Computed values

DFT (r2SCAN) run on Ti2TaIn [P4/mmm] finished: E_hull = 0.0 meV atom⁻¹, cohesive energy per atom = 5.11 eV/atom, electronic density of states at the Fermi level N(EF) = 0.65 per eV per atom, unenhanced Sommerfeld coefficient γ = 6.16 mJ/(mol K²), D_calc = 8.84 g cm⁻³, formation energy per atom including spin-orbit coupling = -0.186 eV/atom